Bi2YNa2Cs (Pbcm, no. 57) by r2SCAN => unit cell volume (Z = 8) 1868 Å³
Ti2PSe (R3m) by r2SCAN => unit cell volume (hexagonal axes) 198.6 Å³, number of atoms in the cell 12